First-principles data

Calculations on monoclinic C<sub>4</sub>H<sub>7</sub>CuNO<sub>5</sub> (P2<sub>1</sub>/c, no. 14) with r²SCAN+rVV10 yield a magnetic polarization J of 0.072 T.
With r²SCAN+U, we obtain for trigonal NiO (P-3m1, no. 164) a magnetic polarization J of 0.00 T.
With r2SCAN, we obtain for rhombohedral AmLa<sub>2</sub> (R-3m, no. 166) a magnetic polarization J of 0.79 T and a spin polarization at E<sub>F</sub> of 9 %.
With r2SCAN, we obtain for tetragonal InFe<sub>2</sub>La<sub>2</sub> (P4/mbm, no. 127) a magnetic polarization J of 0.38 T and a spin polarization at E<sub>F</sub> of -2 %.
Calculations on GdIrSi (Pnma) with r2SCAN yield a magnetic polarization J of 1.54 T and a spin polarization at E<sub>F</sub> of 14 %.
With r2SCAN, we obtain for orthorhombic CuNi<sub>3</sub> (Pmm2, no. 25) a magnetic polarization J of 0.51 T and a spin polarization at E<sub>F</sub> of -65 %.
Calculations on rhombohedral ZrNp<sub>3</sub>Rb<sub>3</sub>S<sub>8</sub> (R-3m, no. 166) with r²SCAN+rVV10 yield a magnetic polarization J of 0.32 T.
Calculations on BaCuSi4O10 (P4/ncc) with r²SCAN+U yield a magnetic polarization J of 0.051 T.